| Crystal | Space group | Method | Resistivity times mean free path along worst axis [×10⁻¹⁶ Ω m²] |
|---|---|---|---|
| trigonal Y2Rh12Sb7 | P-3, no. 147 | r²SCAN | 31.8 |
| trigonal Rb6HgO2 | P-31m, no. 162 | r²SCAN+rVV10 | 130 |
| tetragonal Ca2Pt3AuAl4 | P-4m2, no. 115 | r²SCAN | 25.0 |
| V4WPt5 | P4/mmm | r²SCAN | 22.5 |
| monoclinic Ti8C3N2 | C2/m, no. 12 | r²SCAN | 28.9 |
| tetragonal Y5As4S | I4/m, no. 87 | r²SCAN | 33.0 |
| Nb6FeRu | I4/mmm | r²SCAN | 16.4 |
| hexagonal PdAg3Au2 | P6/mmm, no. 191 | r²SCAN | 17.7 |